First-principles data

Within r²SCAN+rVV10, AcIr2In2 (space group I4/mmm) is found to have a formation energy of -0.55 eV/atom. Within DFT-r2SCAN, La2Mg7 (space group #166) is found to have a bulk modulus of 38 GPa. Within r²SCAN+rVV10 shifted to the HSE06 gap, LiH2SI (space group #51) is found to have a refractive index at long wavelengths of 1.90, an electronic permittivity of 3.62, a refractive index at 589 nm of 1.95, a birefringence at long wavelengths of 0.187, a birefringence at 589 nm of 0.215 and a Abbe number of 25. CaMg6MnO8 (space group #123) was studied in r²SCAN+U, where its density equals 3.74 g/cm³ and its energy above competing phases equals 94 meV/atom.